Ti₉C₄O₂ (P3̄c1, #165) / DFT-r2SCAN / ΔE_hull 91 meV per atom / crystal binding energy relative to isolated atoms 6.52 eV per atom / Fermi-level density of states 0.69 per eV per atom / band value of the electronic specific heat coefficient 24.4 mJ/(mol K²) / density 4.86 g cm⁻³
Ca₂Au₂BiSb (Pm, #6) / r2SCAN+rVV10 / ΔE_hull 9 meV per atom / crystal binding energy relative to isolated atoms 3.74 eV per atom / Fermi-level density of states 0.04 per eV per atom / band value of the electronic specific heat coefficient 0.48 mJ/(mol K²) / density 8.51 g cm⁻³ / formation energy with SOC -0.840 eV per atom
Ta₂Rh₃Pd₃ (Pmmm, #47) / DFT-r2SCAN / ΔE_hull 23 meV per atom / crystal binding energy relative to isolated atoms 6.11 eV per atom / Fermi-level density of states 0.46 per eV per atom / band value of the electronic specific heat coefficient 8.64 mJ/(mol K²) / density 13.88 g cm⁻³ / formation energy with SOC -0.544 eV per atom
ZnNiFe₄O₈ (R3m, #160) / r2SCAN+U / vib. entropy (50 K) 8 J/(mol K) / vib. entropy (100 K) 48 J/(mol K) / vib. entropy (200 K) 151 J/(mol K) / vib. entropy (298 K) 248 J/(mol K) / vib. entropy (600 K) 459 J/(mol K) / vib. entropy (1000 K) 629 J/(mol K)
Co7Ru (I4/mmm) / PBEsol+DMFT / electronic specific-heat coefficient γ 289.04 mJ/(mol K²)
ScNiSi (Pnma, #62) / a learned potential, quasi-harmonic to first order, at constant pressure, on a structure that the potential relaxed and DFT didn't / MLIP-predicted specific heat at constant pressure at 300 K 67.8 J/(mol K)
PdTeSe (P3m1, #156) / PBEsol+DMFT / electronic specific-heat coefficient γ 3.033 mJ/(mol K²)
YCoAl₅ (P4/mmm, #123) / PBEsol+DMFT / electronic specific-heat coefficient γ 4.746 mJ/(mol K²)
AgAl₅S₈ (F4̄3m, #216) / DFT-r2SCAN / heat capacity at constant volume (50 K) 48 J/(mol K) / heat capacity at constant volume (100 K) 139 J/(mol K) / heat capacity at constant volume (200 K) 256 J/(mol K) / heat capacity at constant volume (298 K) 301 J/(mol K) / heat capacity at constant volume (600 K) 336 J/(mol K) / heat capacity at constant volume (1000 K) 344 J/(mol K)
EuSn₂O₂(OH)₂ (P2₁, #4) / r2SCAN+rVV10 / ΔE_hull 54 meV per atom / crystal binding energy relative to isolated atoms 4.57 eV per atom / Fermi-level density of states 0.42 per eV per atom / band value of the electronic specific heat coefficient 8.82 mJ/(mol K²) / density 5.73 g cm⁻³ / formation energy with SOC -1.742 eV per atom
CsHf2(PO4)3 (R-3c) / DFT-r2SCAN / heat capacity at constant volume (50 K) 63 J/(mol K) / heat capacity at constant volume (100 K) 140 J/(mol K) / heat capacity at constant volume (200 K) 239 J/(mol K) / heat capacity at constant volume (298 K) 301 J/(mol K) / heat capacity at constant volume (600 K) 389 J/(mol K) / heat capacity at constant volume (1000 K) 425 J/(mol K)
Hf₈C₃N₂ (C2/m, #12) / DFT-r2SCAN / ΔE_hull 19 meV per atom / crystal binding energy relative to isolated atoms 7.56 eV per atom / Fermi-level density of states 0.37 per eV per atom / band value of the electronic specific heat coefficient 11.3 mJ/(mol K²) / density 12.86 g cm⁻³ / formation energy with SOC -1.148 eV per atom
Y2VB6 (P6/mmm) / DFT-r2SCAN / ΔE_hull 105 meV per atom / crystal binding energy relative to isolated atoms 6.18 eV per atom / Fermi-level density of states 0.19 per eV per atom / band value of the electronic specific heat coefficient 4.14 mJ/(mol K²) / density 5.07 g cm⁻³
Zr₄NiP (P4/mcc, #124) / DFT-r2SCAN / ΔE_hull 84 meV per atom / crystal binding energy relative to isolated atoms 5.83 eV per atom / Fermi-level density of states 0.84 per eV per atom / band value of the electronic specific heat coefficient 11.94 mJ/(mol K²) / density 6.78 g cm⁻³
Ba₂SrO₃ (P3̄m1, #164) / DFT-r2SCAN / vib. entropy (50 K) 22.2 J/(mol K) / vib. entropy (100 K) 69.0 J/(mol K) / vib. entropy (200 K) 146.4 J/(mol K) / vib. entropy (298 K) 199.8 J/(mol K) / vib. entropy (600 K) 300.6 J/(mol K) / vib. entropy (1000 K) 375.6 J/(mol K)
Zr₄Ag₃ (I4/mmm, #139) / DFT-r2SCAN / ΔE_hull 16 meV per atom / crystal binding energy relative to isolated atoms 4.58 eV per atom / Fermi-level density of states 0.49 per eV per atom / band value of the electronic specific heat coefficient 8.12 mJ/(mol K²) / density 7.92 g cm⁻³
CaLa3S4 (Cmmm) / DFT-r2SCAN / ΔE_hull 35 meV per atom / crystal binding energy relative to isolated atoms 5.62 eV per atom / Fermi-level density of states 0.44 per eV per atom / band value of the electronic specific heat coefficient 8.40 mJ/(mol K²) / density 4.87 g cm⁻³
NaRhCl6 (R-3) / PBEsol+DMFT / electronic specific-heat coefficient γ 20.584 mJ/(mol K²)
SbTeSe₄ (P2/m, #10) / r2SCAN+rVV10, harmonic / ratio of the frequencies just above and just below the lowest phonon gap in r2SCAN (1 for a gapless spectrum) 1 / vibrational zero-point energy at the r²SCAN level 20.9 meV per atom / r2SCAN phonon entropy S_ph(298 K) 258.6 J/(mol K)
samarium oxide fluoride (SmOF) (Pnma, #62) / DFT-r2SCAN / heat capacity at constant volume (50 K) 12.9 J/(mol K) / heat capacity at constant volume (100 K) 31.8 J/(mol K) / heat capacity at constant volume (200 K) 53.7 J/(mol K) / heat capacity at constant volume (298 K) 63.3 J/(mol K) / heat capacity at constant volume (600 K) 71.4 J/(mol K) / heat capacity at constant volume (1000 K) 73.5 J/(mol K)
YAgAu₂Zn₂ (P3̄m1, #164) / DFT-r2SCAN / ΔE_hull 1 meV per atom / crystal binding energy relative to isolated atoms 3.31 eV per atom / Fermi-level density of states 0.37 per eV per atom / band value of the electronic specific heat coefficient 5.22 mJ/(mol K²) / density 10.76 g cm⁻³ / formation energy with SOC -0.526 eV per atom
MgRh₂Ge (Fm3̄m, #225) / DFT-r2SCAN / ΔE_hull 0.0 meV per atom / crystal binding energy relative to isolated atoms 4.76 eV per atom / Fermi-level density of states 0.27 per eV per atom / band value of the electronic specific heat coefficient 2.56 mJ/(mol K²) / density 9.07 g cm⁻³
VPdPt₂ (P4/mmm, #123) / PBEsol+DMFT / electronic specific-heat coefficient γ 42.12 mJ/(mol K²)
CuAlF₆ (R3̄, #148) / DFT-r2SCAN / heat capacity at constant volume (50 K) 14.4 J/(mol K) / heat capacity at constant volume (100 K) 57.6 J/(mol K) / heat capacity at constant volume (200 K) 123.2 J/(mol K) / heat capacity at constant volume (298 K) 155.2 J/(mol K) / heat capacity at constant volume (600 K) 186.4 J/(mol K) / heat capacity at constant volume (1000 K) 194.4 J/(mol K)
W₃VC₂N₂ (R3̄m, #166) / PBEsol+DMFT / electronic specific-heat coefficient γ 18.200 mJ/(mol K²)
Au₇In₂SnSb₂ (C2/m, #12) / DFT-r2SCAN / ΔE_hull 104 meV per atom / crystal binding energy relative to isolated atoms 3.12 eV per atom / Fermi-level density of states 0.31 per eV per atom / band value of the electronic specific heat coefficient 8.9 mJ/(mol K²) / density 11.93 g cm⁻³ / formation energy with SOC -0.029 eV per atom
iseite (Mn₂Mo₃O₈) / r2SCAN+U / heat capacity at constant volume (50 K) 25 J/(mol K) / heat capacity at constant volume (100 K) 84 J/(mol K) / heat capacity at constant volume (200 K) 186 J/(mol K) / heat capacity at constant volume (298 K) 242 J/(mol K) / heat capacity at constant volume (600 K) 299 J/(mol K) / heat capacity at constant volume (1000 K) 315 J/(mol K)
Zr₅TiZn₃ (P6₃/mcm, #193) / DFT-r2SCAN / ΔE_hull 41 meV per atom / crystal binding energy relative to isolated atoms 4.35 eV per atom / Fermi-level density of states 0.57 per eV per atom / band value of the electronic specific heat coefficient 12.15 mJ/(mol K²) / density 6.60 g cm⁻³
barium manganese tantalate (Ba₃MnTa₂O₉) (P3̄m1, #164) / r2SCAN+U / heat capacity at constant volume (50 K) 70 J/(mol K) / heat capacity at constant volume (100 K) 164 J/(mol K) / heat capacity at constant volume (200 K) 261 J/(mol K) / heat capacity at constant volume (298 K) 308 J/(mol K) / heat capacity at constant volume (600 K) 354 J/(mol K) / heat capacity at constant volume (1000 K) 366 J/(mol K)
MgAg₈Al₂ (C2/m, #12) / DFT-r2SCAN / ΔE_hull 16 meV per atom / crystal binding energy relative to isolated atoms 2.97 eV per atom / Fermi-level density of states 0.24 per eV per atom / band value of the electronic specific heat coefficient 6.3 mJ/(mol K²) / density 8.43 g cm⁻³
Sr₂Pt₄Zn₃Sn (P4̄m2, #115) / DFT-r2SCAN / ΔE_hull 38 meV per atom / crystal binding energy relative to isolated atoms 4.16 eV per atom / Fermi-level density of states 0.33 per eV per atom / band value of the electronic specific heat coefficient 7.8 mJ/(mol K²) / density 10.41 g cm⁻³ / formation energy with SOC -0.733 eV per atom
CsBeP (P4/nmm, #129) / r2SCAN+rVV10 / ΔE_hull 157 meV per atom / crystal binding energy relative to isolated atoms 3.20 eV per atom / Fermi-level density of states 0.33 per eV per atom / band value of the electronic specific heat coefficient 2.34 mJ/(mol K²) / density 3.16 g cm⁻³